DFT results

Task: estimate the r²SCAN with HSE06 band edges result for C-site N in alpha-magnesium sesquicarbide (site 4g at 0.21 0.88 0) (remark: further charges may be stable).
Answer: number of singly occupied orbitals in the +1 charge state 0.00 and number of singly occupied orbitals in the 0 charge state 1